Calculated properties

Pd2Cu (I4/mmm, #139) by DFT-r2SCAN → electronic DOS at the Fermi energy 0.96 per eV per atom
Ca2Cr2O7 (P-1, #2) by r2SCAN+U → effective density of states at the valence band edge at 300 K 1.2e+20 per cm³, energy separation to the next valence band of the same spin 0.01 eV, absolute energy difference between the majority- and minority-spin VBMs 2.14 eV
Sc10As3P3 (P-62m, #189) by DFT-r2SCAN → interstitial electron count per f.u. 0.56
Ba2IrNiZn6 (R-3m), (11-20) surface, 9.9 Å film by DFT-PBEsol → calculated Eg 0.0 eV
Ba3SnS4 (Pm-3m) by r2SCAN+rVV10 → mean atomic volume 31 Å^3/atom
BaPdScS3 (Cmcm) by DFT-r2SCAN → 400–700 nm absorption cross section per volume of a sphere in water in the small-particle limit 9.0 μm²/μm³, 700–1350 nm absorption cross section per volume of a sphere in water in the small-particle limit 8.0 μm²/μm³
La2ZnAl3 (Fmmm, #69) by DFT-r2SCAN → mean ε2 over 800–2500 nm (interband only, no Drude term) 23
C7H17Br2MnNO4 (P21, #4) by r2SCAN+rVV10 → magnitude of the Mn quadrupole coupling constant 8.45 MHz, highest Mn NQR frequency 2.52 MHz
B4PAs2Sb (R3m) by PET-MAD-S 1.6 (machine-learned potential) → bulk modulus 132 GPa
C6H12Cl2GeSe2 (Cmc21, #36), hole transport by r2SCAN+SOC → Seebeck coefficient S at T = 300 K and doping concentration 1e+18 cm⁻³ 663 μV/K, Seebeck coefficient S at T = 300 K and doping concentration 1e+19 cm⁻³ 465 μV/K, Seebeck coefficient S at T = 300 K and doping concentration 1e+20 cm⁻³ 268 μV/K, Seebeck coefficient S at T = 300 K and doping concentration 1e+21 cm⁻³ 71 μV/K
KErW2O8 (C2/c, #15) by DFT-r2SCAN → electric field gradient Vzz at K 0.77 ×10²¹ V/m², electric field gradient asymmetry η at the potassium nucleus 0.09, magnitude of the K quadrupole coupling constant 1.12 MHz, highest K NQR frequency 0.561 MHz, electric field gradient Vzz at W 29.8 ×10²¹ V/m², electric field gradient asymmetry η at the tungsten nucleus 0.82
Fe9Mo3Co2 (Amm2) by DFT-r2SCAN (remark: doubtful) → distance from molybdenum to the furthest atom in its first coordination sphere 2.937 Å
K2TiF6 (P-3m1) by DFT-HSE06 → calculated Eg 7.2 eV
Gd3ZnAlS7 (P63, #173) by r2SCAN and HSE06 → largest ωLO among the polar modes 485 cm⁻¹
TaPt2Se3Te3 (P3m1, #156) by r2SCAN+D3(BJ) → density of electronic states g(E) within roughly 0.2 eV on either side of the Fermi level 0.421 states/eV per atom
SrPdIn3 (Pnma, #62) by DFT-r2SCAN → electronic DOS at the Fermi energy 0.37 per eV per atom